DFT results

compound & space group & theory & remark & result \\
\hline
Hf$_{5}$ZrN$_{3}$ (hafnium zirconium nitride) & C2/m, monoclinic & r²SCAN & - & cell volume V (Z = 4) 557.6 Å³ \\
La-Ni-Zn-Sn compound La$_{2}$Ni$_{3}$ZnSn$_{4}$ & P-4m2, tetragonal & r²SCAN & - & cell volume (10 atoms) 208.5 Å³ \\
SbTeSe$_{3}$ & P-1, triclinic & r2SCAN+rVV10 & - & cell volume V (Z = 2) 313.5 Å³ \\
Hf-Zr-V-Bi compound Hf$_{3}$Zr$_{3}$VBi$_{2}$ & P-62m, hexagonal & r2SCAN+SOC & - & volume of the unit cell (Z = 1) 200.9 Å³ \\
FeHg$_{2}$SeTe$_{2}$ & C2/m, monoclinic & MACE-MPA-0 (machine-learned potential) & doubtful: the cells may differ in a second way, such as a distortion that only some of them made, so their differences needn't come from the stated change & unit cell volume (Z = 4) 643.6 Å³; volume per atom 26.82 Å³ \\
Sc2CoIn8 & P4/mmm & r2SCAN+rVV10 & - & volume of the conventional unit cell (11 atoms) 233.5 Å³; volume per atom 21.23 Å³ \\
Ca3Pt2Si4 & C2/m & r²SCAN & - & volume of the unit cell 364.3 Å³; number of atoms in the cell 18 \\
InGa$_{3}$As$_{4}$ (indium gallium arsenide) & Pm-3m, cubic & GGA-PBEsol & - & unit cell volume 158.3 Å³; number of formula units Z 1 \\
K$_{2}$CdSe$_{2}$O$_{6}$ & R-3m, rhombohedral & PET-MAD-S 1.6 (machine-learned potential) & - & cell volume V (hexagonal axes) 529.7 Å³; number of atoms in the cell 33 \\
RbLiHfTe3 & P21/m & r²SCAN & - & cell volume V 401.9 Å³; number of formula units Z 2 \\
AlN & P63/mmc & rVV10 & - & volume of the conventional unit cell 62.90 Å³; number of atoms in the cell 4; volume per atom 15.73 Å³ \\
C15 TiFe2 & Fd-3m & r²SCAN & - & unit cell volume (Z = 8) 318.2 Å³; volume per atom 13.26 Å³ \\
Ir-Zn-Ga compound IrZnGa$_{2}$ & P4$_{2}$/mnm, tetragonal & HSE & - & volume of the conventional unit cell (Z = 4) 281.4 Å³ \\
Li-Sn compound Li$_{2}$Sn & Fm-3m, cubic & r²SCAN & - & unit cell volume 277.7 Å³; number of formula units Z 4 \\
Sr$_{7}$W$_{4}$O$_{19}$ (strontium tungsten oxide) & C2/c, monoclinic & r²SCAN & - & unit-cell volume 1596 Å³; number of formula units Z 4; volume per atom 13.30 Å³ \\
CsLa$_{2}$CuSe$_{4}$ (cesium lanthanum copper selenide) & Cmcm, orthorhombic & r²SCAN & - & unit-cell volume (Z = 4) 976.3 Å³; volume per atom 30.51 Å³ \\